monoclinic V2Ta3AgO13 [C2] / r2SCAN+rVV10 / cell volume (Z = 2): 462.5 Å³
triclinic Ni8Sr3B8 [P-1] / r2SCAN / cell volume (19 atoms): 256.9 Å³ / volume per atom: 13.52 Å³
orthorhombic HgS [Cmc21] / PET-OMAD-S (machine-learned potential) / conventional cell volume: 202.5 Å³ / number of formula units Z: 4
orthorhombic SO2 [P212121] / SCAN+rVV10 / cell volume (12 atoms): 193.9 Å³ / volume per atom: 16.16 Å³